First-principles data

Compound, Space group, Theory, Result
calcium copper chromium oxide Ca₁₅Cu₁₆CrO₃₂, C2/m, r²SCAN+U, unit cell volume (Z = 2) 1499 Å³
lithium barium cadmium arsenide Li₂Ba₄Cd₃As₆, Cmcm, r²SCAN+rVV10, unit cell volume 1601 Å³; number of formula units Z 4
BaPbCu₂Se₂F₂, P4mm, GGA-PBEsol, unit cell volume 149.9 Å³; number of formula units Z 1; volume per atom 18.74 Å³
CsIO₃, R3m, optB88-vdW, "unit cell volume (hexagonal axes, Z = 3) 302.4 Å³; volume per atom 20.16 Å³"
SrLa2NiS2, P-3m1, r²SCAN, unit cell volume 158.5 Å³; number of atoms in the cell 6; volume per atom 26.41 Å³
sodium beryllium silicide NaBeSi, P4/nmm, r²SCAN, unit cell volume (Z = 2) 102.8 Å³
cerium chromium zirconium oxide CeCrZrO₆, P4₂nm, r²SCAN+U, unit cell volume (18 atoms) 225.7 Å³; volume per atom 12.54 Å³
LaZn11, I41/amd, r²SCAN, unit cell volume (48 atoms) 755.5 Å³
molybdenum rhenium sulfide MoReS₄, P6̄m2, rVV10, unit cell volume (Z = 1) 110.9 Å³
indium aluminum nitride InAlN₂, P6̄m2, r²SCAN, unit cell volume 50.45 Å³; number of formula units Z 1; volume per atom 12.61 Å³
ferroelectric LiNbO₃, -, mBEEF, "unit cell volume (hexagonal axes, Z = 6) 316.1 Å³"
vanadium silicide VSi₃, Cmcm, r²SCAN, unit cell volume 227.2 Å³; number of formula units Z 4
intermetallic ZrFe₄Al₈, I4/mmm, r²SCAN, unit cell volume (Z = 2) 366.6 Å³
beryllium zinc phosphide Be₂ZnP₆, P1̄, r²SCAN, unit cell volume (Z = 8) 1235 Å³
Pt3Au, Pm-3m, EAM (force field), unit cell volume 62.02 Å³; number of atoms in the cell 4
BaNi₂(PO₄)₂, R3̄, r²SCAN+U, "unit cell volume (hexagonal axes, Z = 3) 468.0 Å³; volume per atom 12.00 Å³"
Cu₅Si₂S, Cmcm, r²SCAN, unit cell volume 2197 Å³; number of atoms in the cell 160
In₂GaB₂N₅, Cm, GGA-PBEsol, unit cell volume (20 atoms) 202.1 Å³; volume per atom 10.10 Å³
MnGeO₄, P2/c, r²SCAN, unit cell volume (Z = 2) 109.4 Å³
MgAlON, Pca2₁, HSE06, unit cell volume 177.4 Å³; number of formula units Z 4; volume per atom 11.09 Å³
tantalum hafnium niobium carbide Ta₂HfNbC₂, P1̄, r²SCAN, unit cell volume (Z = 2) 173.2 Å³
Sr₂CaMgCu₄Sb₄, C2/m, PET-OMAD-S (machine-learned potential), unit cell volume 546.7 Å³; number of formula units Z 2; volume per atom 22.78 Å³
intermetallic Ru₂Rh, Cmcm, PET-OMat-S (machine-learned potential), unit cell volume 166.2 Å³; number of formula units Z 4; volume per atom 13.85 Å³
CuIn, P63/mmc, WC, unit cell volume (4 atoms) 74.20 Å³